Simulation summary

r2SCAN run on Al₃Ni₂V (P4/mmm) finished: D(EF) = 0.33 per eV per atom
r2SCAN run on Pb₄CdRb₃ (Pmmn) finished: D(EF) = 0.32 per eV per atom
r2SCAN run on Sn₃InMg₂ (Cmmm) finished: D(EF) = 0.42 per eV per atom
r2SCAN run on Mo₆VTi (P4/mmm) finished: D(EF) = 0.55 per eV per atom
r2SCAN run on Al₂RhTi₆ (P6̄2m) finished: D(EF) = 0.90 per eV per atom
r2SCAN run on RuSc₂P (Amm2) finished: D(EF) = 0.55 per eV per atom
r2SCAN run on InPt₂Mg₈ (C2/m) finished: D(EF) = 0.31 per eV per atom
r2SCAN run on IrRh₅Ta₆ (Immm) finished: D(EF) = 0.69 per eV per atom
r2SCAN run on GaAg₅La₆ (Immm) finished: D(EF) = 0.90 per eV per atom
r2SCAN run on RhNb₂Ta (Ama2) finished: D(EF) = 0.48 per eV per atom
r2SCAN run on Nb₃Ti₄ (P2₁/m) finished: D(EF) = 1.26 per eV per atom
r2SCAN run on ZnPdRhSr₂ (Imm2) finished: D(EF) = 0.36 per eV per atom
r2SCAN run on Ca3CuAl4 (Pmmn) finished: D(EF) = 0.46 per eV per atom
r2SCAN run on Sr2Ag2In3 (C2/m) finished: D(EF) = 0.41 per eV per atom
r2SCAN run on Sm₅Si₃C (P6₃/mcm) finished: D(EF) = 0.85 per eV per atom
r2SCAN run on MgRhSi (P4/nmm) finished: D(EF) = 0.41 per eV per atom
r2SCAN run on Au₆AgCu₅ (Immm) finished: D(EF) = 0.29 per eV per atom
r2SCAN run on Al₅Ga₃ (Cmmm) finished: D(EF) = 0.37 per eV per atom
r²SCAN+rVV10 run on AuLa₄Br₅ (C2/m) finished: D(EF) = 0.45 per eV per atom
r2SCAN run on Ag₂Y₂La (Cmcm) finished: D(EF) = 0.86 per eV per atom
r2SCAN run on SnRh₆Mn (P4/mmm) finished: D(EF) = 0.85 per eV per atom
r²SCAN+rVV10 run on Bi₂Ga₂In₅ (Cmce) finished: D(EF) = 0.46 per eV per atom
r2SCAN run on Sn₂RuSc₆ (P6̄2m) finished: D(EF) = 0.45 per eV per atom
r2SCAN run on W2MnB2 (P4/mbm) finished: D(EF) = 0.33 per eV per atom
r2SCAN run on Ca2AgZn3Al4 (P-4m2) finished: D(EF) = 0.36 per eV per atom
r2SCAN run on Al₅AgLa₆ (Cmmm) finished: D(EF) = 0.83 per eV per atom
r2SCAN run on Co₁₀V₂Y (Immm) finished: D(EF) = 0.81 per eV per atom
r²SCAN+rVV10 run on La₂SiTe (P6₃/mmc) finished: D(EF) = 0.071 per eV per atom
r2SCAN run on BaCu4SnP2 (P4/mmm) finished: D(EF) = 0.36 per eV per atom
r2SCAN run on InZn₃Ag₄Ba₂ (P4̄m2) finished: D(EF) = 0.47 per eV per atom
r²SCAN+U+rVV10 run on Mn₃TlBr₈ (R3̄m) finished: D(EF) = 0.26 per eV per atom
r2SCAN run on Ni₉Cr₂W (P4/mmm) finished: D(EF) = 0.82 per eV per atom